Simulation summary

a-Al0.7B0.3O0.91N0.39 on top of GaN / r2SCAN with hybrid band edges (remark: a learned potential made the glass; this method failed a lab check: barrier for electrons) / electron barrier 2.866 eV
β-YF3-type YF3(111) with a Mo(110) overlayer / r2SCAN+rVV10 with HSE06 band edges / electron barrier 3.67 eV
film of PtBi2 on Ge(001) / r2SCAN with HSE06 band edges (remark: this method failed its lab check) / electron barrier 0.52 eV / hole barrier 0.13 eV
film of MgAu(110) on NdRhO3(001) / r2SCAN+rVV10 with HSE06 band edges (remark: this method failed a lab check: a barrier's change between two metals on one substrate; 4f levels left out) / electron barrier 0.912 eV / hole barrier 1.35 eV
film of Pt2Ge on ZnSe(001) / r2SCAN with HSE06 band edges (remark: this method failed a lab check: a barrier's change between two contacts on one III–V crystal; this method failed a lab check: a barrier's change between two nitrides or other such compounds on Si or Ge) / electron barrier 1.21 eV / hole barrier 1.08 eV
Ni(001) on KBr(001) (rock salt structure) / r2SCAN+rVV10 with HSE06 band edges / electron barrier 1.89 eV
Pnma NiGe(101) on P4/nmm LaOF(101) / r2SCAN+rVV10 with HSE06 band edges (remark: this method failed a lab check: a barrier's change between two metals on one substrate) / electron barrier 3.06 eV / hole barrier 3.33 eV
film of YGe3(010) on BP(100) / r2SCAN+rVV10 with HSE06 band edges (remark: this method failed a lab check: a barrier's change between two metals on one substrate) / electron barrier 1.59 eV / hole barrier 0.364 eV